- ScUO4 (space group P4/mmm): r2SCAN unit cell volume 69.90 Å³, number of formula units Z 1
- PbRhO3 (space group Pnma): PBEsol unit cell volume 271.6 Å³, number of atoms in the cell 20, volume per atom 13.58 Å³
- TiAuSi2 (space group P4/mmm): LDA unit cell volume (Z = 1) 57.93 Å³
- Nb2Mn3Ga (space group P63/mmc): PBE unit cell volume 166.8 Å³, number of formula units Z 2
- Li4ErY3Se8 (space group R-3m): r2SCAN unit cell volume (hexagonal axes) 1107 Å³, number of atoms in the cell 48
- AlTaO4 (space group I41/a): PBE unit cell volume (Z = 4) 236.1 Å³
- Ti4O (space group Pm-3m): HSE06 unit cell volume (Z = 1) 70.48 Å³
- Cu3ICl2 (space group I-4m2): r2SCAN+rVV10 unit cell volume 256.0 Å³, number of atoms in the cell 12
- Tl3DyAs2O6 (space group P-3m1): r2SCAN unit cell volume 221.0 Å³, number of atoms in the cell 12, volume per atom 18.42 Å³
- SiGe (space group Pmma): GFN1-xTB (tight binding) unit cell volume 92.39 Å³, number of formula units Z 2
- Pb2SeTe (space group R-3m): LDA unit cell volume (hexagonal axes) 353.6 Å³, number of atoms in the cell 12
- KSO2Br (space group Pmmn): r2SCAN+rVV10 unit cell volume 217.7 Å³, number of formula units Z 2
- L21-TiNi2Al: SevenNet-l3i5 (machine-learned potential) unit cell volume (Z = 4) 204.0 Å³
- Pr2Os2I (space group P63/mmc): r2SCAN+rVV10 unit cell volume (10 atoms) 278.9 Å³, volume per atom 27.89 Å³
- rutile GeO2: PBE+D3(BJ) unit cell volume 58.57 Å³, number of atoms in the cell 6
- TiNiSi2 (space group P4/nmm): PET-OMat-S (machine-learned potential) unit cell volume (Z = 2) 106.9 Å³, volume per atom 13.36 Å³